DFT results

PET-OMat-S (machine-learned potential) gives LiGa2Sn (space group Fm-3m, cubic) (lattice parameters set to LiAg2Sn values) a wavenumber of the lowest-lying optical phonon at the Brillouin zone centre (negative if imaginary) of 101.2 cm⁻¹.